According to r²SCAN, Na3Sr(O2)4 (Fmmm) has an interband ε2 (0.5 eV) of 9.7, an interband ε2 (0.75 eV) of 3.2, an interband ε2 (1 eV) of 1.1, an interband ε2 (1.25 eV) of 0.14, an interband ε2 (1.5 eV) of 0.01 and an interband ε2 (2 eV) of 0.00.
According to r²SCAN, La3Pd2Ge3 (lanthanum palladium germanide) (Cmcm) has an interband ε2 (0.5 eV) of 26, an interband ε2 (0.75 eV) of 37, an interband ε2 (1 eV) of 26, an interband ε2 (1.25 eV) of 19, an interband ε2 (1.5 eV) of 18 and an interband ε2 (2 eV) of 15.